## Ga₆As₅Sb (Pm)
r2SCAN results
unit cell volume (12 atoms): 285.0 Å³

## Hf3Pt2Au (P4/mmm)
PET-OMat-S (machine-learned potential) results
unit cell volume: 112.9 Å³
number of atoms in the cell: 6

## Al4SbN3 (Cm)
PBEsol results
unit cell volume: 236.8 Å³
number of atoms in the cell: 16
volume per atom: 14.80 Å³

## Ga6P2AsSb3 (P3m1)
GAM results
unit cell volume: 320.3 Å³
number of atoms in the cell: 12